{"compound": "Mg(OH)I", "space_group": "Pnma", "method": "r2SCAN+rVV10", "unit cell volume (Z = 4) [Å³]": 279.0}
{"compound": "NbIr2Zn", "space_group": "I4/mmm", "method": "r²SCAN", "unit cell volume (8 atoms) [Å³]": 118.8}
{"compound": "Hf2CuZn6", "space_group": "P-3m1", "method": "r²SCAN", "unit cell volume [Å³]": 138.3, "number of formula units Z": 1, "volume per atom [Å³]": 15.37}
{"compound": "rock-salt SnAs", "method": "r²SCAN", "unit cell volume [Å³]": 190.3, "number of atoms in the cell": 8, "volume per atom [Å³]": 23.79}
{"compound": "RbLa2Br5", "space_group": "I4/mcm", "method": "r2SCAN+rVV10", "unit cell volume [Å³]": 999.0, "number of formula units Z": 4}
{"compound": "ScBiO3", "space_group": "C2/m", "method": "r²SCAN", "unit cell volume [Å³]": 286.0, "number of formula units Z": 4}
{"compound": "Ni6FeO7", "space_group": "C2", "method": "r2SCAN+U", "unit cell volume [Å³]": 522.5, "number of formula units Z": 4, "volume per atom [Å³]": 9.330}
{"compound": "ordered Sn0.25Si0.75", "space_group": "P2/m", "method": "LDA", "unit cell volume [Å³]": 179.7, "number of atoms in the cell": 8}
{"compound": "TiRhGa", "space_group": "P63/mmc", "method": "HSE", "unit cell volume [Å³]": 86.59, "number of atoms in the cell": 6, "volume per atom [Å³]": 14.43}
{"compound": "La2SiN3H", "space_group": "Immm", "method": "r²SCAN", "unit cell volume (Z = 2) [Å³]": 176.4}
{"compound": "LaFeAl4Ge2", "space_group": "R-3m", "method": "SevenNet-l3i5 (machine-learned potential)", "unit cell volume (hexagonal axes, Z = 3) [Å³]": 481.8}
{"compound": "Ge2N2O", "space_group": "I4/mmm", "method": "PBEsol+U", "unit cell volume (10 atoms) [Å³]": 135.8}